{"formula": "Lu2ZnO4", "sg": "C2/m", "case": "at 300 K", "xc": "r2SCAN", "size of cubic forces relative to harmonic forces in per cent for classical thermal motion": 15, "percent 4-phonon contribution to τ⁻¹ of heat-carrying phonons": 22, "coherence contribution to lattice thermal conductivity in percent": 13}
{"formula": "Sr2FeO3Br", "sg": "P4/nmm", "case": "at 600 K", "xc": "r²SCAN+U+rVV10", "size of cubic forces relative to harmonic forces in per cent for classical thermal motion": 23, "percent 4-phonon contribution to τ⁻¹ of heat-carrying phonons": 16, "coherence contribution to lattice thermal conductivity in percent": 18}
{"formula": "Ga8BiAs7", "sg": "F-43m, No. 216", "case": "at 300 kelvin", "xc": "r2SCAN", "size of cubic forces relative to harmonic forces in per cent for classical thermal motion": 16, "percent 4-phonon contribution to τ⁻¹ of heat-carrying phonons": 9}
{"formula": "Sr3AlO4F", "sg": "I4/mcm, No. 140", "case": "at 300 kelvin", "xc": "r2SCAN", "size of cubic forces relative to harmonic forces in per cent for classical thermal motion": 15, "percent 4-phonon contribution to τ⁻¹ of heat-carrying phonons": 22, "coherence contribution to lattice thermal conductivity in percent": 26}
{"formula": "BaYAgSe2S", "sg": "Cmcm, No. 63", "case": "at 300 kelvin", "xc": "r²SCAN+rVV10", "size of cubic forces relative to harmonic forces in per cent for classical thermal motion": 20, "percent 4-phonon contribution to τ⁻¹ of heat-carrying phonons": 9, "coherence contribution to lattice thermal conductivity in percent": 5}
{"formula": "MgTiN2", "sg": "Pnma, No. 62", "case": "at 300 kelvin", "xc": "r2SCAN", "size of cubic forces relative to harmonic forces in per cent for classical thermal motion": 13, "percent 4-phonon contribution to τ⁻¹ of heat-carrying phonons": 10, "coherence contribution to lattice thermal conductivity in percent": 3}
{"formula": "LiB6C", "sg": "Amm2", "case": "at 300 K", "xc": "r2SCAN", "size of cubic forces relative to harmonic forces in per cent for classical thermal motion": 12, "percent 4-phonon contribution to τ⁻¹ of heat-carrying phonons": 4, "coherence contribution to lattice thermal conductivity in percent": 1}
{"formula": "NaS2", "sg": "I-42d", "case": "at 300 K", "xc": "r2SCAN", "size of cubic forces relative to harmonic forces in per cent for classical thermal motion": 26, "percent 4-phonon contribution to τ⁻¹ of heat-carrying phonons": 20, "coherence contribution to lattice thermal conductivity in percent": 50}
{"formula": "AlB2-type ScB2", "sg": "P6/mmm, No. 191", "case": "at 600 kelvin", "xc": "r2SCAN", "size of cubic forces relative to harmonic forces in per cent for classical thermal motion": 18, "percent 4-phonon contribution to τ⁻¹ of heat-carrying phonons": 5, "coherence contribution to lattice thermal conductivity in percent": 1}
{"formula": "Sr2CaS3", "sg": "P-3m1, No. 164", "case": "at 300 kelvin", "xc": "r²SCAN+rVV10", "size of cubic forces relative to harmonic forces in per cent for classical thermal motion": 17, "percent 4-phonon contribution to τ⁻¹ of heat-carrying phonons": 7, "coherence contribution to lattice thermal conductivity in percent": 1}
{"formula": "Mg2SnVO6", "sg": "P1", "case": "at 600 K", "xc": "r²SCAN+U", "size of cubic forces relative to harmonic forces in per cent for classical thermal motion": 22, "percent 4-phonon contribution to τ⁻¹ of heat-carrying phonons": 6, "coherence contribution to lattice thermal conductivity in percent": 15}
{"formula": "SnGeS2", "sg": "Pmc21, No. 26", "case": "at 600 kelvin", "xc": "r²SCAN+rVV10", "size of cubic forces relative to harmonic forces in per cent for classical thermal motion": 29, "percent 4-phonon contribution to τ⁻¹ of heat-carrying phonons": 17, "coherence contribution to lattice thermal conductivity in percent": 13}
{"formula": "SrGeOS", "sg": "Pbcm", "case": "at 600 K", "xc": "r2SCAN", "size of cubic forces relative to harmonic forces in per cent for classical thermal motion": 26, "percent 4-phonon contribution to τ⁻¹ of heat-carrying phonons": 11, "coherence contribution to lattice thermal conductivity in percent": 9}
{"formula": "KHoW2O8", "sg": "C2/c", "case": "at 300 K", "xc": "r2SCAN", "size of cubic forces relative to harmonic forces in per cent for classical thermal motion": 14, "percent 4-phonon contribution to τ⁻¹ of heat-carrying phonons": 9, "coherence contribution to lattice thermal conductivity in percent": 13}
{"formula": "PtSe2", "sg": "R-3m, No. 166", "case": "at 600 kelvin", "xc": "r²SCAN+rVV10", "size of cubic forces relative to harmonic forces in per cent for classical thermal motion": 21, "percent 4-phonon contribution to τ⁻¹ of heat-carrying phonons": 13, "coherence contribution to lattice thermal conductivity in percent": 0.00}
{"formula": "GeSi64", "sg": "P-43m", "case": "at 300 K", "xc": "r2SCAN", "size of cubic forces relative to harmonic forces in per cent for classical thermal motion": 15, "percent 4-phonon contribution to τ⁻¹ of heat-carrying phonons": 5}